orthorhombic LuScAl₂O₆ (Pmn2₁); DFT (r2SCAN); mass density 6.39 g/cc; E_compound − E_competing phases 29 meV per atom; crystal binding energy relative to isolated atoms 6.84 eV per atom
cubic Li₂AuGa (F4̄3m); DFT (r2SCAN); mass density 7.93 g/cc; crystal binding energy relative to isolated atoms 2.88 eV per atom; DOS at the Fermi level 0.28 per eV per atom
monoclinic Ag₂CuPtO₄ (P2/m); DFT (r2SCAN); mass density 8.50 g/cc; E_compound − E_competing phases -7 meV per atom; crystal binding energy relative to isolated atoms 3.84 eV per atom
trigonal Li₂HfAs₂ (P3̄m1); DFT (r2SCAN); mass density 6.20 g/cc; crystal binding energy relative to isolated atoms 4.04 eV per atom; DOS at the Fermi level 0.04 per eV per atom
trigonal Sc₂OCl (P3̄m1); r2SCAN+rVV10; mass density 3.58 g/cc; E_compound − E_competing phases 76 meV per atom; crystal binding energy relative to isolated atoms 5.58 eV per atom; DOS at the Fermi level 0.38 per eV per atom
tetragonal Ge₅Te₂ (P4̄m2); r2SCAN+rVV10; mass density 5.41 g/cc; E_compound − E_competing phases 60 meV per atom; crystal binding energy relative to isolated atoms 3.60 eV per atom; DOS at the Fermi level 0.11 per eV per atom
monoclinic Ba₂InN (Pm), non-spin-polarized; r2SCAN+rVV10; mass density 5.52 g/cc; crystal binding energy relative to isolated atoms 3.59 eV per atom; DOS at the Fermi level 0.303 per eV per atom
orthorhombic Sc₃RuC₄ (Immm); DFT (r2SCAN); mass density 5.12 g/cc; E_compound − E_competing phases -93 meV per atom; crystal binding energy relative to isolated atoms 6.69 eV per atom; DOS at the Fermi level 0.32 per eV per atom
K2NiF4-type Ba₂ZrO₄; DFT (r2SCAN); mass density 6.02 g/cc; E_compound − E_competing phases -9 meV per atom; crystal binding energy relative to isolated atoms 6.40 eV per atom
B2 VRu (Pm-3m); r2SCAN+rVV10; mass density 9.46 g/cc; crystal binding energy relative to isolated atoms 6.12 eV per atom; DOS at the Fermi level 0.97 per eV per atom
MnFe2O2F4 (P42/mnm); r2SCAN+U; mass density 4.39 g/cc; E_compound − E_competing phases 42 meV per atom
ReO3-type calcium hexafluorozirconate; DFT (r2SCAN); mass density 2.62 g/cc; E_compound − E_competing phases 33 meV per atom; crystal binding energy relative to isolated atoms 5.74 eV per atom
cubic VCrRh₆ (Fm3̄m); DFT (r2SCAN); mass density 11.08 g/cc; E_compound − E_competing phases 13 meV per atom; crystal binding energy relative to isolated atoms 5.38 eV per atom; DOS at the Fermi level 0.75 per eV per atom
tetragonal Li₂NbReAl₂ (P4/nmm), non-spin-polarized; DFT (r2SCAN); mass density 5.66 g/cc; crystal binding energy relative to isolated atoms 4.30 eV per atom; DOS at the Fermi level 0.44 per eV per atom
Bi4(Te2O10)(IO3)2Cl2 (Cc); DFT (r2SCAN); mass density 6.45 g/cc; E_compound − E_competing phases -11 meV per atom; crystal binding energy relative to isolated atoms 3.46 eV per atom
tetragonal Ca₅SnSb₂ (I4/mcm); DFT-PBEsol; mass density 3.98 g/cc; DOS at the Fermi level 0.48 per eV per atom